DFT results

| Crystal | Symmetry | Functional | Total spin moment [μB per formula unit] |
|---|---|---|---|
| SrPdN | P42/mmc, #131 | DFT (r2SCAN) | 0.00 |
| Na2Mo6Se3S3 | P31m, #157 | r2SCAN+rVV10 | 0.00 |